Q: What does PET-MAD-S 1.6 (machine-learned potential) give for Sc2Se3 [R-3c]?
A: The volume of the conventional unit cell (hexagonal axes) is 731.1 Å³ and the number of formula units Z is 6.

Task: estimate the r2SCAN+D3(BJ) result for Ga₄Al₂As₃Bi₃ [P3m1].
Answer: volume of the conventional unit cell (Z = 1) 322.1 Å³

Q: What does r²SCAN give for Na₆SbPTe₈ [Amm2]?
A: The volume of the conventional unit cell is 1014 Å³ and the number of atoms in the cell is 32.

Q: What does PBEsol give for Sr₃HfNb₂O₉ [Cmmm]?
A: The volume of the conventional unit cell is 396.7 Å³, the number of atoms in the cell is 30 and the volume per atom is 13.22 Å³.

Q: What does r²SCAN give for Zn₂InN [R3̄m]?
A: The volume of the conventional unit cell (hexagonal axes, Z = 3) is 180.2 Å³.

Task: estimate the r²SCAN result for CaLa₂Pt₃As₃ [R3̄c].
Answer: volume of the conventional unit cell (hexagonal axes) 1201 Å³, number of atoms in the cell 54 and volume per atom 22.24 Å³

Q: What does PBEsol give for CaRuN [P4₂/mmc]?
A: The volume of the conventional unit cell (Z = 2) is 92.29 Å³.

Q: What does MACE-MPA-0 (machine-learned potential) give for Cu₂In [Cmcm]?
A: The volume of the conventional unit cell (Z = 4) is 185.4 Å³ and the volume per atom is 15.45 Å³.

Q: What does PBEsol give for Hg₂SiTe₄ [I4̄2m]?
A: The volume of the conventional unit cell (Z = 2) is 463.9 Å³ and the volume per atom is 33.13 Å³.

Q: What does PBEsol give for Co₂Be [I4/mcm]?
A: The volume of the conventional unit cell is 110.0 Å³, the number of atoms in the cell is 12 and the volume per atom is 9.170 Å³.

Q: What does PBEsol give for AlB3P4 [Cm]?
A: The volume of the conventional unit cell is 218.1 Å³ and the number of formula units Z is 2.

Task: estimate the LDA result for 2H delafossite CuGaO₂.
Answer: volume of the conventional unit cell (Z = 2) 85.83 Å³

Task: estimate the MACE-MPA-0 (machine-learned potential) result for RuPt₄ [R3̄m].
Answer: volume of the conventional unit cell (hexagonal axes, 15 atoms) 229.4 Å³

Task: estimate the r²SCAN result for Ag₅InSn [P4/mmm].
Answer: volume of the conventional unit cell 141.6 Å³, number of atoms in the cell 7 and volume per atom 20.23 Å³

Q: What does r²SCAN give for InGa2AlAsP3 [Cm]?
A: The volume of the conventional unit cell is 355.4 Å³ and the number of atoms in the cell is 16.

Task: estimate the LDA result for CaMgCl₄ [P4/mmm].
Answer: volume of the conventional unit cell 129.1 Å³ and number of atoms in the cell 6

Task: estimate the rev-vdW-DF2 result for Hf2PSe2 [C2/m].
Answer: volume of the conventional unit cell (Z = 2) 216.7 Å³

Task: estimate the r²SCAN result for MnNi2 [P4/mmm].
Answer: volume of the conventional unit cell 136.7 Å³ and number of formula units Z 4

Task: estimate the SevenNet-l3i5 (machine-learned potential) result for ZrNb₄Co [P4/mmm].
Answer: volume of the conventional unit cell 106.0 Å³ and number of atoms in the cell 6

Q: What does HSE06 give for BaCu₂O₄ [Fmmm]?
A: The volume of the conventional unit cell is 441.8 Å³ and the number of formula units Z is 4.

Task: estimate the r2SCAN+rVV10 result for MgScRhSn [F4̄3m].
Answer: volume of the conventional unit cell (16 atoms) 294.4 Å³

Task: estimate the BEEF-vdW result for Ti2SSe3 [Pm].
Answer: volume of the conventional unit cell 138.8 Å³ and number of formula units Z 1

Task: estimate the r2SCAN+rVV10 result for C₆H₁₈Cl₄P₂Si [P2₁/c].
Answer: volume of the conventional unit cell (Z = 2) 672.1 Å³

Task: estimate the PBEsol result for GeSb₂S₄ [I4̄m2].
Answer: volume of the conventional unit cell 314.0 Å³ and number of atoms in the cell 14